DFT results

* PdSb2O6 [P-31m, No. 162]: DFT-r2SCAN total magnetic moment 0.00 μB per formula unit
* nickel selenite [Pnma, No. 62]: B1WC (remark: not the ground state) net moment per formula unit 2.0 μB
* LiFe2Si [Fm-3m, No. 225]: WC (remark: another spin order may be lower) magnetic moment 2.43 μB per formula unit
* FeZrO3 [R-3, No. 148]: DFT-r2SCAN total spin moment per formula unit 0.00 μB
* MnO [Pmmn]: r2SCAN+U net moment 0.00 μB/formula unit
* Fe3NBr4 [P1, No. 1]: r2SCAN+U+rVV10 magnetic moment 0.00 μB per formula unit
* Li13W15N28 [R-3, No. 148]: DFT-r2SCAN (remark: the magnetic order is undecided) net magnetic moment 0.00 μB/formula unit
* NdTeBr [P4/nmm, No. 129]: DFT-PBE (remark: 4f moments left out) magnetic moment per formula unit 0.00 μB
* SrCo2NiF8 [P2/m, No. 10]: DFT-HSE06 (remark: not the ground state) total spin moment 8.00 μB per formula unit
* NiZrS2 [P2/m, No. 10]: r2SCAN+rVV10 total spin moment 0.00 μB per formula unit
* TiV2S3Se3 [P3m1, No. 156]: SCAN (remark: another spin order may be lower) total spin moment 2.07 μB per formula unit
* Ba2Be2SnO6 [R-3m, No. 166]: DFT-r2SCAN net moment 0.00 μB per formula unit
* ZnCrF6 [R-3]: LDA+U net magnetic moment 2.0 μB/formula unit
* NaTaN2 [R-3m, No. 166]: r2SCAN+rVV10 net magnetic moment per formula unit 0.00 μB
* LuNi2Ge2 [I4/mmm, No. 139]: DFT-r2SCAN net magnetic moment per formula unit 0.00 μB
* HfNb2TiO8 [P2/m, No. 10]: DFT-PBEsol (remark: another spin order may be lower) net magnetic moment per formula unit 1.23 μB
* Ir5Sn7 [P-4n2, No. 118]: DFT-r2SCAN net magnetic moment 0.00 μB per formula unit
* CoPd3Si8 [Pm-3m, No. 221]: DFT-r2SCAN total spin moment 0.00 μB/formula unit
* MnCu4 [I4/m, No. 87]: DFT-r2SCAN total magnetic moment per formula unit 4.03 μB
* KTlGeSe3 [C2/m]: r2SCAN+rVV10 total spin moment per formula unit 0.00 μB
* PtMnPb2O6 [R-3, No. 148]: DFT-HSE06 (remark: another spin order may be lower) magnetic moment 3.00 μB/formula unit
* Rh2UO6 [P-31m]: DFT-r2SCAN magnetic moment 0.00 μB per formula unit
* CrMnIr4 [Pmmn, No. 59]: DFT-PBEsol (remark: the magnetic order is undecided) magnetic moment 0.86 μB/formula unit
* Bi2MgSnO6 [R3, No. 146]: DFT-r2SCAN magnetic moment 0.00 μB per formula unit